First-principles data

Task: estimate the r2SCAN+D3(BJ) result for TiSn2Te6 (space group P-31m).
Answer: lowest optical phonon at the zone centre (negative if imaginary) 31.63 cm⁻¹

Task: estimate the r²SCAN result for Co2Ni3Cu (space group P4/mmm).
Answer: absorption of a small sphere in water (400 to 700 nm) 14 μm²/μm³ and absorption of a small sphere in water (700 to 1350 nm) 3.5 μm²/μm³

Task: estimate the r²SCAN result for Y4GeAs2 (space group I-42d) (remark: metallic, and in good metals electrons carry most of the heat).
Answer: bulk over shear modulus 2.04, longitudinal sound speed 4.71 km/s, transverse sound speed 2.56 km/s, mean sound speed 2.86 km/s, Debye temperature 295 K and minimum lattice thermal conductivity 0.66 W/(m K)

Q: What does HSE06 give for a substitutional hafnium impurity at the indium site neighboring the indium vacancy in InGaZnO4 (space group P2/m) (long-range-ordered alloy) (remark: the host may rearrange around Hf_In–v_In(+1); Hf_In–v_In can rearrange into a lower defect; the host may rearrange around v_In(0))?
A: The binding energy (positive if they attract) (Fermi level at the valence band's top) is 0.66 eV.

Q: What does r²SCAN give for a film of Gd3Si5 on Si(100), with segregated Hf?
A: The interface energy is 0.75 J/m².

Task: estimate the r²SCAN result for Pb3ZrTi2O9 (space group Cm).
Answer: elastic constant (C46) 5.3 GPa

Task: estimate the Meep, on r2SCAN result for SrRh2Ge2 (space group I4/mmm).
Answer: wire grid's extinction ratio at 365 nm 23.4 dB and wire grid's transmittance at 365 nm 65 %

Q: What does r2SCAN+rVV10 give for Tl2CdBr2F2 (space group I4/mmm)?
A: The quadrupole coupling size (Br) is 102 MHz, the highest NQR line (Br) is 50.8 MHz, the field gradient Vzz (F) is 7.48 ×10²¹ V/m² and the field gradient's asymmetry (F) is 0.18.

Q: What does MACE-MPA-0 (machine-learned potential) give for ScMnNi4 (space group F-43m)?
A: The shear modulus (Hill average) is 60.47 GPa, the Young's modulus (Hill average) is 158.8 GPa, the elastic constant C11 is 207.9 GPa, the elastic constant C12 is 109.0 GPa, the elastic constant C44 is 69.16 GPa and the Poisson's ratio (Hill average) is 0.314.

Task: estimate the PET-OMat-S (machine-learned potential) result for In5AlN6 (space group Cmmm).
Answer: energy of formation 0.10 eV/atom

Q: What does r2SCAN+U give for the (10-1) surface plane of VP2O7 (space group P2_1) (O (out of 3 O) termination above O, P2O, 2 O (out of 3 O) and O, from the bulk band edges)?
A: The surface ionization energy is 9.74 eV.

Q: What does r2SCAN+U give for BaMo2(P2O7)2 (space group C2/c)?
A: The elastic constant (C11) is 193 GPa, the elastic constant (C12) is 18.3 GPa, the elastic constant (C13) is 39.1 GPa, the elastic constant (C22) is 112 GPa, the elastic constant (C23) is 32.0 GPa and the elastic constant (C33) is 103 GPa.

Task: estimate the HSE06 result for a configurationally random alloy of Sc0.65Ga0.35TaO4 (space group P2/c).
Answer: calculated band gap with spin-orbit coupling 5.39 eV, calculated least direct gap 5.63 eV and calculated gap bowing 1.27 eV

Q: What does r²SCAN give for Pd6PtAu2 (space group C2/m)?
A: The magnetisation is 0.18 T and the spin polarisation at Fermi level is -53 %.

Q: What does r2SCAN shifted to the HSE06 gap give for Ba3Bi2(PO4)4 (space group C2/c)?
A: The refractive index at long wavelengths is 1.80, the electronic permittivity is 3.22, the refractive index at 589 nm is 1.82, the birefringence at long wavelengths is 0.040, the birefringence at 589 nm is 0.044 and the Abbe number is 45.

Q: What does r2SCAN + SOC give for conduction electrons in Bi2Pt2O7 pyrochlore (remark: The undoped crystal's own electrons and holes change the coefficient by 10 μV/K or more up to 10¹⁸ per cm³ at 600 K and up to 10²⁰ at 900 K, and the second set's often at heavier doping and lower temperature too. Those values, of which some even have their sign reversed, hang on the gap, and on giving electrons and holes the same relaxation time. r2SCAN usually makes a gap too narrow. HSE06 gives these bands a gap of 1.83 eV)?
A: The highest power factor over relaxation time (300 K) is 26 ×10¹⁰ W/(m K² s), the highest power factor over relaxation time (600 K) is 32 ×10¹⁰ W/(m K² s) and the highest power factor over relaxation time (900 K) is 34 ×10¹⁰ W/(m K² s).

Task: estimate the PBEsol result for Ta2V2CN (space group Pm).
Answer: density of states within about 0.2 eV of the Fermi level 0.498 states/eV per atom, shear modulus (Hill average) 138.4 GPa, Young's modulus (Hill average) 352.2 GPa, Drude plasma energy (mean over directions) 4.322 eV, resistivity times mean free path, ρλ (mean over directions) 11.41 10⁻¹⁶ Ω m² and Poisson's ratio (Hill average) 0.272

Q: What does r²SCAN give for FeCo2Pt9 (space group P4/mmm)?
A: The site moments (Fe) is 3.56 μB and the site moments (Co) is 2.29 μB.

Q: What does PBEsol give for LiSr2NS (space group P4/mmm)?
A: The extinction coefficient at 193 nm is 1.390.

Task: estimate the r²SCAN result for the (001) surface plane of TaSiAs (space group P4/nmm).
Answer: work function 5.21 eV

Task: estimate the r²SCAN result for Ag4AsSe5 (space group I4).
Answer: wavelength (dip in reflectance) 650 nm and reflectance (dip in reflectance) 32 %

Q: What does HSE06 give for RuNi5 (space group Amm2) (+3.6% equibiaxial strain in (010))?
A: The calculated band gap is 0.00 eV.

Task: estimate the r2SCAN+rVV10 result for C10H10N4O2 (space group C2/c).
Answer: energy of formation -0.16 eV/atom

Q: What does r²SCAN give for FeNi5Zn4 (space group P4/mmm)?
A: The states at the Fermi level is 0.35 per eV per atom.